DFT results

- tetragonal SnCdZnMgSe4 in I-4: MACE-MPA-0 (machine-learned potential) unit cell volume (Z = 2) 477.7 Å³
- monoclinic BiAlTe2 in C2/c: optB88-vdW unit cell volume (16 atoms) 521.8 Å³
- tetragonal Cu2Pt5Zr in I4/mmm: OFR2 unit cell volume 235.0 Å³, number of atoms in the cell 16
- Bi2Se2Te in R3m: HSE06+D3(BJ) unit cell volume (hexagonal axes) 431.4 Å³, number of atoms in the cell 15
- orthorhombic LaAgOS (lanthanum silver oxysulfide) in Cmme: LDA unit cell volume 294.2 Å³, number of formula units Z 4
- monoclinic GdKSiSe4 in P2_1: r²SCAN+rVV10 unit cell volume 387.0 Å³, number of formula units Z 2
- monoclinic TaInSr2O6 in C2/m: r2SCAN unit cell volume (Z = 2) 268.8 Å³, volume per atom 13.44 Å³
- tetragonal AgYBa2O4 in P4/mmm: PBEsol unit cell volume (8 atoms) 157.5 Å³